MgAl2SeS3 [#8] by PBEsol -> unit cell volume (14 atoms) 312.3 Å³
Sr2TiSnO6 [#123] by MACE-MPA-0+D3(BJ) (machine-learned potential) -> unit-cell volume 127.6 Å³, number of formula units Z 1
Zn2TaN3 [#44] by r2SCAN -> conventional cell volume (12 atoms) 150.4 Å³
CaTi2S4 [#141] by PET-OMat-S (machine-learned potential) -> cell volume V 556.0 Å³, number of formula units Z 4
SrPdH4 [#71] by r2SCAN -> unit cell volume (Z = 2) 148.2 Å³
V6Cr5In [#71] by r2SCAN -> cell volume (24 atoms) 311.0 Å³
EuGe2-type barium disilicide by rev-vdW-DF2 -> unit cell volume 76.60 Å³, number of formula units Z 1
In4Ga2O9 [#63] by r2SCAN -> volume of the conventional unit cell (60 atoms) 726.0 Å³
PdAu2F5 [#12] by r2SCAN+D3(BJ) -> unit cell volume 243.7 Å³, number of atoms in the cell 16
NiCu2Al [#216] by MACE-MPA-0 (machine-learned potential) -> unit cell volume 192.6 Å³, number of formula units Z 4, volume per atom 12.04 Å³
Zr2WTc [#225] by r2SCAN+rVV10 -> volume of the conventional unit cell 287.5 Å³, number of atoms in the cell 16, volume per atom 17.97 Å³
Co2Ni2PdPt5Cu6 [P1] by EAM (force field) -> cell volume V 203.4 Å³, number of formula units Z 1, volume per atom 12.71 Å³